First-principles data

Within r2SCAN, β-strontium carbodiimide is found to have an upper limit of the phonon spectrum of 2188 cm-1, an ω_LO,max at Γ of 2188 cm-1, a phonon band centre of 516 cm-1, a Debye temperature θ_D from the average phonon frequency of 989 K, a largest phonon band gap of 718 cm-1 and a zero-point energy of 95.9 meV atom⁻¹. Within r2SCAN, CaNbSi2O7 in C2 is found to have an upper limit of the phonon spectrum of 1087 cm-1, an ω_LO,max at Γ of 1087 cm-1, a phonon band centre of 461 cm-1, a Debye temperature θ_D from the average phonon frequency of 883 K, a largest phonon band gap of 116 cm-1 and a zero-point energy of 85.6 meV atom⁻¹.